Calculated properties

Formula  Symmetry  System  Functional  Result  expt.
Th2Sb  I4/mcm  -  DFT (r2SCAN)  density 10.43 g/cm³; energy above competing phases 56 meV/atom; cohesive energy 5.49 eV/atom; states at Fermi level 0.76 per eV per atom  -
CrF3  Im-3  -  r2SCAN+U  density 2.64 g/cm³; energy above competing phases 47 meV/atom  CrF3 (R-3c): density = 3.8 g/cm³ (288 to 298 K)
AgCuAl2  P4/mmm  -  DFT (PBEsol)  density 6.374 g/cm³; mean distance to the nearest neighbour 2.720 Å; lattice constant a 3.977 Å; lattice constant c 3.713 Å; mean distance from the Ag site to its 12 nearest neighbours 2.751 Å  -
NiF3  P2_1/c  -  r2SCAN+U  density 4.37 g/cm³; energy above competing phases 25 meV/atom  -
Sn3Se2S4  P-3m1  -  DFT (r2SCAN)  density 4.58 g/cm³; energy above competing phases 12 meV/atom; cohesive energy 3.42 eV/atom  -
InSiSe3  R-3  -  r2SCAN+rVV10  density 5.05 g/cm³; cohesive energy 3.73 eV/atom  -
LiCuAl2  Cmcm  -  DFT (PBE)  density 3.24 g/cm³; cohesive energy 3.20 eV/atom; states at Fermi level 0.27 per eV per atom  -
Li2TlBi3F16  P-4  -  DFT (r2SCAN)  density 6.32 g/cm³; energy above competing phases 50 meV/atom; cohesive energy 3.61 eV/atom  -
ThOTe  P4/nmm  -  DFT (r2SCAN)  density 8.52 g/cm³; energy above competing phases -92 meV/atom; cohesive energy 6.58 eV/atom  density = 9.72 g/cm³ (PbFCl type, X-ray density, X-ray diffraction)
Th2Si  I4/mcm  -  DFT (r2SCAN)  density 9.99 g/cm³; cohesive energy 6.07 eV/atom; states at Fermi level 0.583 per eV per atom  -
Ca3Sn5  P-62m  -  DFT (r2SCAN)  density 5.09 g/cm³; energy above competing phases 56 meV/atom; cohesive energy 3.36 eV/atom; states at Fermi level 0.34 per eV per atom  -
BaSrMg2Ge2  Pmn21  -  DFT (PBE)  density 4.20 g/cm³; energy above competing phases 30 meV/atom; cohesive energy 2.84 eV/atom; states at Fermi level 0.015 per eV per atom  -
Fe5O6Cl3  P-3m1  -  DFT (r2SCAN)  density 3.36 g/cm³; energy above competing phases 159 meV/atom; cohesive energy 4.52 eV/atom; states at Fermi level 0.14 per eV per atom  -
Rb3Mo2I9  R3m  -  r2SCAN+rVV10  density 4.71 g/cm³; cohesive energy 2.90 eV/atom  -
Sr2H3I  P-3m1  -  r2SCAN+rVV10  density 4.33 g/cm³; energy above competing phases -3 meV/atom; cohesive energy 3.10 eV/atom  -
TlSnBr2F  Imm2  -  r2SCAN+rVV10  density 6.08 g/cm³; energy above competing phases 37 meV/atom; cohesive energy 3.28 eV/atom  -
Sr3Cr2O5  Immm  -  DFT (r2SCAN)  density 5.20 g/cm³; cohesive energy 5.28 eV/atom  -
LuPaO4  I4_1/amd  spin-restricted  DFT (r2SCAN)  density 10.37 g/cm³; cohesive energy 7.66 eV/atom  -
KLaSiS4  P2_1  -  DFT (r2SCAN)  density 3.02 g/cm³; cohesive energy 4.74 eV/atom  KLaSiS4 (monoclinic): density = 3.127 g/cm³ (single crystal, from X-ray cell)
BaPaIr2  Fm-3m  -  DFT (r2SCAN)  density 13.91 g/cm³; cohesive energy 5.77 eV/atom; states at Fermi level 0.86 per eV per atom  -
BaSnS2  P2_1/c  -  DFT (PBE)  density 4.37 g/cm³; energy above competing phases -17 meV/atom; cohesive energy 4.12 eV/atom  density = 4.6298 g/cm³ (monoclinic, X-ray density)
Eu2AsI  R-3m  -  r2SCAN+rVV10  density 6.49 g/cm³; energy above competing phases -50 meV/atom; cohesive energy 4.00 eV/atom; states at Fermi level 0.33 per eV per atom  -
CaRe2O6  Pmc2_1  -  DFT (r2SCAN)  density 7.63 g/cm³; energy above competing phases 31 meV/atom; cohesive energy 5.89 eV/atom; states at Fermi level 0.41 per eV per atom  -
Na2HgO2  I4/mmm  -  DFT (r2SCAN)  density 6.06 g/cm³; cohesive energy 2.87 eV/atom  -
PdNbSbO5  Pm  -  r2SCAN+rVV10  density 5.72 g/cm³; energy above competing phases 186 meV/atom; cohesive energy 5.29 eV/atom  -
MgMnFe4O8  C2/m  -  r2SCAN+U  density 4.76 g/cm³; energy above competing phases 14 meV/atom  -
Cs3Ag2CrTe3  P4/nmm  -  DFT (r2SCAN)  density 5.45 g/cm³; energy above competing phases 83 meV/atom; cohesive energy 2.71 eV/atom  -
KNbTe2  P-6m2  -  r2SCAN+rVV10  density 5.76 g/cm³; cohesive energy 3.95 eV/atom  -
HfPtSb  F-43m  -  DFT (r2SCAN)  density 12.56 g/cm³; cohesive energy 5.60 eV/atom; states at Fermi level 0.87 per eV per atom  -
Li5PO  Cmc2_1  -  r2SCAN+rVV10  density 1.69 g/cm³; energy above competing phases 39 meV/atom; cohesive energy 3.34 eV/atom  -
double perovskite Ca2FeReO6  -  -  r2SCAN+U  density 5.96 g/cm³; energy above competing phases -28 meV/atom  -
KVO2(OH)  Pm  -  r2SCAN+rVV10  density 3.83 g/cm³; energy above competing phases 159 meV/atom; cohesive energy 4.83 eV/atom; states at Fermi level 0.16 per eV per atom  -